{"compound": "LaNiAs", "space_group": "I41md, no. 109", "method": "hybrid DFT (HSE06)", "softest optical mode frequency at q = 0 (negative if unstable) [cm^-1]": 72.41}
{"compound": "NaGaAs", "space_group": "C2/m, no. 12", "method": "DFT (r2SCAN)", "softest optical mode frequency at q = 0 (negative if unstable) [cm^-1]": 84.69}